First-principles data

Within PBEsol, Cu2ZnSnSe2S2 [Fmm2] (1 + 1 superlattice) is found to have a formation enthalpy of -0.42 eV/atom.
tetragonal ordered PbSnS0.5Te1.5 [P4mm] was studied in LAK (remark: doubtful), where its optical constant k at λ = 589 nm equals 2.283.
Zr4CBi2N [P-3m1] was studied in r2SCAN, where its ρλ product along the least favorable axis equals 28.1 ×10⁻¹⁶ Ω m².
Within PBEsol, monoclinic F2 Na1 S2 [C2/m] is found to have an atomic volume of 16.4 Å^3/atom.
Within r2SCAN, Pd8Al2Ge [C2/m] is found to have a mean atoms-in-molecules (AIM) charge on Pd of -0.55 e, a mean atoms-in-molecules (AIM) charge on Al of 1.96 e and a mean atoms-in-molecules (AIM) charge on Ge of 0.49 e.
tetragonal Ni2 Pd1 Ta1 [I4/mmm] was studied in r2SCAN, where its Re εr at 633 nm wavelength equals 17 and its absorptive part ε2 of the complex permittivity for 633 nm light equals 29.
Within r2SCAN, tetragonal B2 Co5 Ga1 Y2 [P4/mbm] is found to have an EFG Vzz (B) of 0.19 ×10²¹ V/m², a quadrupole asymmetry parameter for boron of 0.12, a size of the B NMR quadrupolar coupling CQ of 0.191 MHz and a maximum boron nuclear quadrupole resonance (NQR) frequency of 0.096 MHz.
Within r²SCAN+rVV10 and r²SCAN, tetragonal As3 Cd4 Cs1 [P4/mmm] is found to have a wavenumber of the most intense infrared band of 106 cm^-1, an intensity of the strongest IR band of 1174 km/mol, a total integrated IR intensity of 1829 km/mol and a highest polar longitudinal optical phonon frequency of 191 cm^-1.
tetragonal Ni4 Pt1 (110) [I4/m] (terminated by Ni over Ni and Pt) was studied in r2SCAN, where its surface formation energy equals 2.47 J/m^2.
orthorhombic Cl2 Ge1 O1 [Pnna] was studied in r²SCAN+rVV10, where its Ge–O nearest-neighbor distance equals 1.75 Å and its Ge–Cl nearest-neighbor distance equals 2.11 Å.
Within r2SCAN, HfRh6Ge3P [P-6m2] is found to have a CIE 1976 lightness of 77, a CIELAB a* of -1, a yellowness (b*) of 2 and a chroma in the CIE L*a*b* colour space of 2.
Within HISS, ScCuSSe [C2/m] is found to have a calculated band gap of 2.24 eV.
CsSnBrF2 [Cm] was studied in r²SCAN+rVV10, where its distance to the convex hull equals 40 meV per atom, its E_coh equals 3.76 eV/atom, its theoretical density equals 4.61 g/cm³ and its formation enthalpy with spin-orbit coupling equals -2.255 eV/atom.
Within r2SCAN, VWPt2 [Cmmm] is found to have an EFG Vzz (W) of -7.58 ×10²¹ V/m².
Within r2SCAN, rhombohedral Mg1 O6 Se2 Tl2 [R-3m] is found to have a Se–O nearest-neighbor distance of 1.70 Å, a Mg–O nearest-neighbor distance of 2.13 Å and a Tl–O nearest-neighbor distance of 3.00 Å.
Ba3CdU2S9 [P-3m1] was studied in r²SCAN+rVV10 shifted to the HSE06 gap, where its refractive index at 589 nm (E ⊥ c) equals 2.92 and its c-axis refractive index at 589 nm equals 2.83.
Within r2SCAN, triclinic Mg1 Mo3 S4 [P-1] is found to have an elastic constant C24 of 0.8 GPa, an elastic constant C25 of 1.0 GPa, an elastic constant C26 of 0.5 GPa, an elastic constant C34 of -7.1 GPa, an elastic constant C35 of 10.0 GPa and an elastic constant C36 of 0.8 GPa.
Within HSE06, Ca2C [Fm-3m] is found to have a calculated direct band gap of 0.831 eV.
Within DD-RSH-CAM, Ga2AlGe3As3O18 [P312] (against: GaN) is found to have a calculated fundamental gap at the DD-RSH-CAM level of 5.58 eV.
tetragonal Al1 Ca3 Fe1 Hf2 O12 Si1 [I-42d] was studied in r²SCAN+U, where its Si–O nearest-neighbor distance equals 1.64 Å, its Al–O nearest-neighbor distance equals 1.78 Å, its Fe–O nearest-neighbor distance equals 1.88 Å, its Hf–O nearest-neighbor distance equals 2.05 Å and its Ca–O nearest-neighbor distance equals 2.36 Å.
cubic Ba1 Mo1 O6 Rb1 Sc1 (100) [F-43m] was studied in r2SCAN, where its surface formation energy equals 0.99 J/m^2.
Within HSEsol, Be_Cu (4-fold site) in paramelaconite (Cu4O3) (dopant: Be, 12.5%) is found to have a density of states N(E) averaged over approximately EF ± 0.4 eV of 0.000 states/eV per atom, a net spin magnetic moment per cell of 3 μ_B and a largest local spin magnetic moment μ_spin of 0.716 μ_B.
In2C3N6 [C2/m] was studied in HSE06, where its calculated band gap equals 2.41 eV.
Within r²SCAN+rVV10, Ba2Sr3As3 [P63/mcm] is found to have a theoretical density of 4.65 g/cm³.